Simulation summary

crystal	symmetry	functional	remark	formation energy from the elements [eV/atom]	measured
ThO2	Fm-3m	BEEF-vdW, with its ensemble's spread	-	-3.92	formation enthalpy -1226.4 kJ/mol (fluorite, 298 K, combustion calorimetry)
BiCa2SbO6	R3, no. 146	DFT-LDA	doubtful: it includes the strain energy of another functional's geometry	-2.45	-